First-principles data

tetragonal Ti2ZnSn (space group P4/mmm, No. 123) / r2SCAN+rVV10 / cell volume V (4 atoms) 67.47 Å³ / volume per atom 16.87 Å³
monoclinic Cd3Sc3Sb3SeS2 (space group Cm, No. 8) / HSE06 / unit-cell volume (24 atoms) 745.6 Å³
cubic ordered ZnTe0.75Se0.25 (space group P-43m, No. 215) / r2SCAN+rVV10 / unit cell volume 213.2 Å³ / number of atoms in the cell 8
Cu2Bi2ZrO4SeS (space group Cmcm) / PBEsol / unit cell volume 646.3 Å³ / number of atoms in the cell 44
trigonal Bi2Ge2TeSe4 (space group P-3m1, No. 164) / HSE06+D3 / cell volume V 228.4 Å³ / number of formula units Z 1
trigonal SrIrRhO6 (space group P312, No. 149) / r²SCAN / volume of the unit cell (Z = 1) 124.3 Å³
orthorhombic NdGaO3 / AM05 / unit cell volume 231.2 Å³ / number of formula units Z 4
molybdomenite (PbSeO3) / rev-vdW-DF2 / unit cell volume 159.5 Å³ / number of atoms in the cell 10
C15 LaOs2 / r2SCAN+rVV10 / cell volume V (24 atoms) 455.8 Å³
Li2TaPO6 (space group R3) / PBEsol / unit cell volume (hexagonal axes, Z = 3) 266.0 Å³ / volume per atom 8.868 Å³
rhombohedral CuTaO3 (space group R-3c, No. 167) / r²SCAN / conventional cell volume (hexagonal axes, Z = 6) 330.0 Å³ / volume per atom 11.00 Å³
Sn3N4 (space group R-3m) / LDA / cell volume (hexagonal axes, 21 atoms) 263.6 Å³
PbO2 (space group Pnma) / MACE-MPA-0 (machine-learned potential) / volume of the unit cell 166.4 Å³ / number of atoms in the cell 12 / volume per atom 13.87 Å³
orthorhombic CO2 (space group Pbcn, No. 60) / HSE06+D3 (remark: doubtful: two programs disagree under rVV10) / unit-cell volume (Z = 4) 187.1 Å³
Hf2NbGe2 (space group P4/mbm) / MACE-MPA-0 (machine-learned potential) / unit cell volume (10 atoms) 179.4 Å³
rhombohedral CaSn2P2 (space group R-3m, No. 166) / rev-vdW-DF2 / cell volume V (hexagonal axes, Z = 3) 369.6 Å³ / volume per atom 24.64 Å³